Calculated properties

Calculations on MnCoB₈ in P2₁2₁2 with DFT-r2SCAN yield a volume of the conventional unit cell (20 atoms) of 144.8 Å³ and a volume per atom of 7.240 Å³.
With DFT-PBE, we obtain for InTe in I4/mcm a volume of the conventional unit cell (16 atoms) of 540.0 Å³.
With HSE06+D3, we obtain for Rb5Li6B11O22 in C2 a conventional cell volume (88 atoms) of 1057 Å³ and a volume per atom of 12.01 Å³.
Calculations on σ-Ta₂Al in P4₂/mnm with DFT-PBEsol yield a unit-cell volume (30 atoms) of 501.4 Å³.
Calculations on Na₂Ca₂N in R-3m with r²SCAN+rVV10 yield a volume of the conventional unit cell (hexagonal axes) of 855.0 Å³, a number of formula units Z of 6 and a volume per atom of 28.50 Å³.
Calculations on W4S5Se3 in Pm with GFN1-xTB (tight binding) yield a unit cell volume of 211.8 Å³ and a number of formula units Z of 1.
With MACE-MPA-0 (machine-learned potential), we obtain for CdCo₇O₈ in P3m1 (remark: not the ground state) a unit-cell volume (Z = 1) of 206.1 Å³ and a volume per atom of 12.88 Å³.
With rev-vdW-DF2, we obtain for Li₄NCl in R-3m a volume of the conventional unit cell (hexagonal axes) of 231.9 Å³ and a number of formula units Z of 3.
With DFT-HSE06, we obtain for B4AsBi3 in I-42m a unit cell volume of 293.4 Å³ and a number of formula units Z of 2.
With DFT-r2SCAN, we obtain for Mg₃Zn₃Al₄N₈ in C2 a volume of the unit cell of 401.5 Å³ and a number of formula units Z of 2.
With r²SCAN+rVV10, we obtain for CsK(SH)(SeH) in P2₁/m a unit cell volume (Z = 2) of 332.2 Å³.
With DFT-r2SCAN, we obtain for Sc₂Zr₃IrPt₂ in Ama2 a cell volume V (Z = 4) of 625.6 Å³.
Calculations on SnSbSe3 in R-3 with SevenNet-0+D3(BJ) (machine-learned potential) (remark: doubtful: it relaxed to a cell whose proportions differ from the given one's by over 8%) yield a unit-cell volume (hexagonal axes) of 795.0 Å³, a number of atoms in the cell of 30 and a volume per atom of 26.50 Å³.
With PET-OMAD-S (machine-learned potential), we obtain for SrAlSn3 in I4mm (remark: doubtful: this method may have relaxed the cell to another structure than the given one) a unit cell volume (Z = 2) of 279.4 Å³ and a volume per atom of 27.94 Å³.
Calculations on Ca₂InTaO₆ in P2₁/c with DFT-HSE06 yield a conventional cell volume of 249.6 Å³, a number of formula units Z of 2 and a volume per atom of 12.48 Å³.
Calculations on La₃YIn₄S₁₂ in Pm with DFT-r2SCAN yield a unit cell volume of 464.3 Å³ and a number of formula units Z of 1.
Calculations on Ca₂NiAlO₅ in Ima2 with DFT-r2SCAN yield a unit cell volume of 412.6 Å³ and a number of formula units Z of 4.
With EAM (force field), we obtain for hexagonal close-packed Zr a volume of the conventional unit cell (2 atoms) of 46.81 Å³.
With MACE-MPA-0 (machine-learned potential), we obtain for ordered Sn₀.₁₂₅Ge₀.₂₅Si₀.₆₂₅ in Pm a unit cell volume (8 atoms) of 181.8 Å³.
With DFT-r2SCAN, we obtain for Rb₂TiO₃ in Cmcm a unit-cell volume (24 atoms) of 418.6 Å³ and a volume per atom of 17.44 Å³.
With SevenNet-l3i5 (machine-learned potential), we obtain for ordered Hf₀.₅Zr₀.₅SnO₄ in Pm a cell volume (12 atoms) of 146.2 Å³.
With DFT-r2SCAN, we obtain for Ca₄MgSn₃ in I4/mcm a cell volume of 913.6 Å³ and a number of formula units Z of 4.
Calculations on beta-Li₃N with DFT-PBE yield a cell volume of 69.44 Å³, a number of formula units Z of 2 and a volume per atom of 8.680 Å³.
With r²SCANh, we obtain for Ca₇(CN₂)₃F₈ in C2/m a unit cell volume (Z = 2) of 674.4 Å³.